Calculated properties

* CsCaAlTe<sub>3</sub> (Cmcm): r2SCAN+rVV10 E<sub>form</sub> -1.28 eV per atom
* Ba<sub>2</sub>AgSb<sub>2</sub> (C2/m): r2SCAN+rVV10 reflectivity for light of wavelength 450 nm 43 %, reflectivity for light of wavelength 550 nm 41 %, reflectivity for light of wavelength 633 nm 43 %, reflectivity for light of wavelength 650 nm 42 %
* La<sub>2</sub>Rh<sub>2</sub>H<sub>5</sub> (Imma): r2SCAN real part of the dielectric function at 633 nm -0.34, imaginary part of the dielectric function at 633 nm 6.4
* WO<sub>3</sub> (P2<sub>1</sub>/c), interstitial H (H<sub>i</sub>): r2SCAN with HSE06 band edges transition level ε(0/+) measured down from the CBM 0.02 eV